Simulation summary

At the HSE06 level, NiMoFe2Ta2 (space group C2/m, #12) (remark: doubtful) shows an energy of mixing from Ta2Fe3Ni and Ta2Mo3Ni in the R-3m structure of 23.10 meV/atom.